{"formula": "ZrTa7", "sg": "P4/mmm", "xc": "EAM (force field)", "unit cell volume (8 atoms) [Å³]": 148.2, "volume per atom [Å³]": 18.53}
{"formula": "CrAuSe4", "sg": "P2/m", "xc": "SevenNet-0 (machine-learned potential)", "cell volume V (Z = 1) [Å³]": 142.2}
{"formula": "TaAlN2", "sg": "P-6", "xc": "SevenNet-0 (machine-learned potential)", "cell volume (Z = 3) [Å³]": 126.4, "volume per atom [Å³]": 10.54}
{"formula": "SnGe", "sg": "Imm2", "xc": "PET-OMat-S (machine-learned potential)", "unit cell volume [Å³]": 480.4, "number of formula units Z": 8}